We ran r2SCAN on Mn6SmSn6 [P6/mmm, #191] (remark: metallic, and in good metals electrons carry most of the heat) and found that its Pugh's ratio B/G is 1.32, its longitudinal sound velocity is 4.06 km s⁻¹, its transverse speed of sound is 2.49 km s⁻¹, its average speed of sound is 2.75 km s⁻¹, its Debye temp. is 302 K and its theoretical minimum κL is 0.68 W m-1 K-1. We ran r2SCAN on Ba3Cu4Si2 [C2/m, #12] (remark: metallic, and in good metals electrons carry most of the heat) and found that its Pugh's ratio B/G is 2.37, its longitudinal sound velocity is 3.56 km s⁻¹, its transverse speed of sound is 1.85 km s⁻¹, its average speed of sound is 2.07 km s⁻¹, its Debye temp. is 213 K and its theoretical minimum κL is 0.48 W m-1 K-1. When CuN4O10 [P2_1/m, #11] is calculated with r2SCAN+rVV10, the Pugh's ratio B/G is 1.87, the longitudinal sound velocity is 4.10 km s⁻¹, the transverse speed of sound is 2.29 km s⁻¹, the average speed of sound is 2.55 km s⁻¹, the Debye temp. is 336 K and the theoretical minimum κL is 0.95 W m-1 K-1. We ran r2SCAN on Cu3LiSe4Ti [P-43m, #215] and found that its Pugh's ratio B/G is 2.21, its longitudinal sound velocity is 3.96 km s⁻¹, its transverse speed of sound is 2.10 km s⁻¹, its average speed of sound is 2.35 km s⁻¹, its Debye temp. is 255 K and its theoretical minimum κL is 0.60 W m-1 K-1. When σ-AlTa2 [P4_2/mnm, #136] is calculated with r2SCAN (remark: metallic, and in good metals electrons carry most of the heat), the Pugh's ratio B/G is 1.74, the longitudinal sound velocity is 5.08 km s⁻¹, the transverse speed of sound is 2.90 km s⁻¹, the average speed of sound is 3.22 km s⁻¹, the Debye temp. is 373 K and the theoretical minimum κL is 0.92 W m-1 K-1. We ran r2SCAN on AlNi7P2 [I4/mmm, #139] (remark: metallic, and in good metals electrons carry most of the heat) and found that its Pugh's ratio B/G is 2.28, its longitudinal sound velocity is 6.64 km s⁻¹, its transverse speed of sound is 3.50 km s⁻¹, its average speed of sound is 3.91 km s⁻¹, its Debye temp. is 518 K and its theoretical minimum κL is 1.5 W m-1 K-1. We ran r2SCAN on MnCo2Ga8 [Cmmm] (remark: metallic, and in good metals electrons carry most of the heat) and found that its Pugh's ratio B/G is 1.69, its longitudinal sound velocity is 4.89 km s⁻¹, its transverse speed of sound is 2.81 km s⁻¹, its average speed of sound is 3.12 km s⁻¹, its Debye temp. is 368 K and its theoretical minimum κL is 0.91 W m-1 K-1. We ran r2SCAN on B6Cr2Y [Immm, #71] (remark: metallic, and in good metals electrons carry most of the heat) and found that its Pugh's ratio B/G is 1.10, its longitudinal sound velocity is 9.36 km s⁻¹, its transverse speed of sound is 6.00 km s⁻¹, its average speed of sound is 6.59 km s⁻¹, its Debye temp. is 936 K and its theoretical minimum κL is 2.7 W m-1 K-1. We ran r2SCAN on NbFeAs [Pnma] (remark: metallic, and in good metals electrons carry most of the heat) and found that its Pugh's ratio B/G is 2.28, its longitudinal sound velocity is 5.55 km s⁻¹, its transverse speed of sound is 2.92 km s⁻¹, its average speed of sound is 3.27 km s⁻¹, its Debye temp. is 397 K and its theoretical minimum κL is 1.1 W m-1 K-1. When C8H15Cl3HgN2 [Cc, #9] is calculated with r2SCAN+rVV10, the Pugh's ratio B/G is 2.94, the longitudinal sound velocity is 2.64 km s⁻¹, the transverse speed of sound is 1.28 km s⁻¹, the average speed of sound is 1.44 km s⁻¹, the Debye temp. is 193 K and the theoretical minimum κL is 0.59 W m-1 K-1. We ran r2SCAN on Ca3Hf4O12Sr [Pm, #6] and found that its Pugh's ratio B/G is 1.70, its longitudinal sound velocity is 6.49 km s⁻¹, its transverse speed of sound is 3.72 km s⁻¹, its average speed of sound is 4.14 km s⁻¹, its Debye temp. is 524 K and its theoretical minimum κL is 1.4 W m-1 K-1. When CuSe2TeY4 [P2/m, #10] is calculated with r2SCAN+rVV10 (remark: metallic, and in good metals electrons carry most of the heat), the Pugh's ratio B/G is 2.03, the longitudinal sound velocity is 4.51 km s⁻¹, the transverse speed of sound is 2.46 km s⁻¹, the average speed of sound is 2.75 km s⁻¹, the Debye temp. is 279 K and the theoretical minimum κL is 0.61 W m-1 K-1. We ran r2SCAN on SrLa4Au5 [P4/mmm] (remark: metallic, and in good metals electrons carry most of the heat) and found that its Pugh's ratio B/G is 2.98, its longitudinal sound velocity is 3.03 km s⁻¹, its transverse speed of sound is 1.46 km s⁻¹, its average speed of sound is 1.64 km s⁻¹, its Debye temp. is 163 K and its theoretical minimum κL is 0.37 W m-1 K-1. When Ni3Sn [Pmmn, #59] is calculated with r2SCAN (remark: metallic, and in good metals electrons carry most of the heat), the Pugh's ratio B/G is 2.81, the longitudinal sound velocity is 5.32 km s⁻¹, the transverse speed of sound is 2.61 km s⁻¹, the average speed of sound is 2.93 km s⁻¹, the Debye temp. is 376 K and the theoretical minimum κL is 1.1 W m-1 K-1. We ran r2SCAN on PS5Sc5 [C2/m, #12] (remark: metallic, and in good metals electrons carry most of the heat) and found that its Pugh's ratio B/G is 1.45, its longitudinal sound velocity is 7.25 km s⁻¹, its transverse speed of sound is 4.35 km s⁻¹, its average speed of sound is 4.81 km s⁻¹, its Debye temp. is 533 K and its theoretical minimum κL is 1.2 W m-1 K-1. When NOY2 [C2/c, #15] is calculated with r2SCAN (remark: metallic, and in good metals electrons carry most of the heat), the Pugh's ratio B/G is 1.45, the longitudinal sound velocity is 7.21 km s⁻¹, the transverse speed of sound is 4.32 km s⁻¹, the average speed of sound is 4.78 km s⁻¹, the Debye temp. is 588 K and the theoretical minimum κL is 1.5 W m-1 K-1.